We ran r2SCAN+rVV10 on Rb2ZnPdF6 (space group I4/m) and found that its density is 4.94 g/cm³ and its cohesive energy is 3.78 eV/atom.
We ran LDA on a sheet of α-TiNI (space group Pmmn) (2 layers) and found that its cleavage energy is 0.15 J/m2.
When V6ZnP (space group Pm-3) is calculated with GGA-PBE, the energy of formation is -0.28 eV/atom.
When ordered SnSe0.5S0.5 (space group Pmc21) is calculated with HSE06 with spin-orbit coupling, the computed band gap is 0.84 eV.
When Lu2YPd3As3 (space group Amm2) is calculated with a learned potential, quasi-harmonic to first order, on a structure that the potential relaxed and DFT didn't, the mean linear thermal expansion at 300 K by a learned potential is 12.9 10⁻⁶/K, the mean linear thermal expansion from 300 to 1000 K by a learned potential is 13.2 10⁻⁶/K, the mean Grüneisen parameter at 300 K by a learned potential is 2.16, the thermal pressure coefficient at 300 K by a learned potential is 4.68 MPa/K, the thermal expansion along a at 300 K by a learned potential is 9.1 10⁻⁶/K and the thermal expansion along b at 300 K by a learned potential is 14.8 10⁻⁶/K.
When Zn2Pt3O8 (space group C2/m) is calculated with r²SCAN, the energy of formation is -0.90 eV/atom.
When antifluorite Li2Se (+1% biaxial strain in the (110) plane) is calculated with GGA-PBE, the static permittivity is 8.4.
We ran r²SCAN on LiBaHS (space group P4/nmm) and found that its energy above competing phases is 20 meV/atom.
We ran AM05 on RuPtAgTi (space group F-43m) and found that its density of states within about 0.2 eV of the Fermi level is 1.050 states/eV per atom and its mean Fermi velocity is 2.396 10⁵ m/s.
We ran r²SCAN on K2CaMgF6 (space group Fm-3m) (remark: doubtful) and found that its hole mass (harmonic mean over directions) is 3.307 m_e.
In experiments on Y2WO6 (P21/m), the density is 6630 kg/m³. When Y2WO6 (space group P212121) is calculated with r2SCAN+rVV10, the density is 6.56 g/cm³, the energy above competing phases is 22 meV/atom and the cohesive energy is 7.15 eV/atom.
We ran GGA-PBEsol on Y3Mg2Tl (space group P-3m1) and found that its volume is 26.1 Å³/atom.
We ran GGA-PBE on Cu2B3PS4 (space group I-4m2) and found that its density is 3.82 g/cm³, its energy above competing phases is 85 meV/atom and its cohesive energy is 4.43 eV/atom.
We ran GGA-PBEsol on Heusler LiNi2Ge and found that its lowest optical phonon at the zone centre (negative if imaginary) is 179.6 cm⁻¹.
As measured, unstrained Mo3Ge (A15, Pm-3n) has a band gap of 0 eV (a metal, no gap). We ran LDA on A15 Mo3Ge (on the lattice of Mo3Si) and found that its computed band gap is 0.00 eV.
When KNiCl3 (space group Imma) is calculated with r2SCAN+rVV10, the net moment is 0.00 μB/atom.